Simulation summary

r2SCAN predicts that ZnBeO$_{2}$ [I$\bar{4}$2d] has a largest phonon frequency in the Brillouin zone of 903 cm^-1, a frequency of the highest longitudinal optical (LO) mode at the Γ point of 903 cm^-1, a phonon band centre of 464 cm^-1, a Debye temp. (from avg. phonon frequency) of 890 K, a width of the largest phonon bandgap of 30 cm^-1 and a zero-point energy of 86.3 meV atom⁻¹.

r2SCAN predicts that L10 NiCu has a magnetization M of 0.2 Bohr magnetons per atom.

r2SCAN gives Pt8In [I4/mmm] a shear elastic modulus of 66.5 GPa, a Young's modulus of elasticity of 183 GPa, a lateral contraction ratio ν of 0.38, a calculated density of 19.7 g/cm3, an incompressibility K of 249 GPa and a universal anisotropy index A^U of 0.41.

r2SCAN predicts that Mn$_{5}$Ge$_{3}$ [I4/mcm] has a mean Bader effective charge Q$_{B}$ of Mn of 0.52 e and a mean Bader effective charge Q$_{B}$ of Ge of -0.87 e.